Within r2SCAN+SOC, Ba2ZnS3 in No. 62 is found to have a magnitude of the valence-band spin splitting of 0.00 meV, a coefficient α of the SOC-induced valence-band spin splitting of 0.00 eV Å, an energy separation of the spin-split conduction bands of 0.00 meV and a linear spin-splitting coefficient of the conduction band of 0.00 eV Å.

Within r²SCAN, EuYbSn in No. 194 is found to have an ε2^inter(0.5 eV) of 25, an ε2^inter(0.75 eV) of 24, an ε2^inter(1 eV) of 18, an ε2^inter(1.25 eV) of 18, an ε2^inter(1.5 eV) of 17 and an ε2^inter(2 eV) of 18.

LiMg2Ag in Fm-3m was studied in r²SCAN, where its E_f equals -0.19 eV per atom.

Ba2RuZnO6 in No. 225 was studied in MACE-MPA-0 (machine-learned potential) (remark: not the ground state; without LO-TO splitting), where its highest optical phonon frequency at Γ equals 667 1/cm.

The (101) facet of CdSiN2 in No. 122 (terminated by a half-occupied layer of N over Cd) was studied in r²SCAN, where its occupied surface-state energy relative to the VBM equals 0.34 eV, its depth of empty surface states below the conduction band minimum equals 0.26 eV and its mean in-plane tensile surface stress equals -0.1 N/m.

LaTiAlGe2 in I-4m2 was studied in r²SCAN, where its ε2^inter(3 eV) equals 15 and its ε2^inter(5 eV) equals 12.

Within r²SCAN, ScCd3 in P63/mmc is found to have a ħω_ph at 50% of cumulative ρ(77 K) of 10 meV.

ordered Sc0.5In0.5N in No. 47 was studied in r²SCAN, where its incompressibility equals 199 GPa.